Simulation summary

hybrid DFT (HSE06) run on tetragonal bismuth niobate (BiNbO4) (space group I41/a, No. 88) finished: electronic part of the relative permittivity (εel) = 5.47, refractive index = 2.34, birefringence = 0.109, normal-incidence reflectance below the band gap = 0.161, αe = 11.5 Å³ per formula unit
SevenNet-l3i5 (machine-learned potential) run on cubic CoRu2Sb (cobalt ruthenium antimonide) (space group Fm-3m, No. 225), (111) in-plane biaxial strain of +2% finished: strain energy per atom = 8.894 meV atom⁻¹, mean in-plane normal stress in the tension-positive convention = 4.761 GPa